Simulation summary

Crystal; Symmetry; Functional; ρλ along the worst axis [×10⁻¹⁶ Ω m²]
monoclinic Fe2Ca3Ge4; C2/m; r²SCAN; 92.2
monoclinic NiTaB; P21/m; r²SCAN; 49.8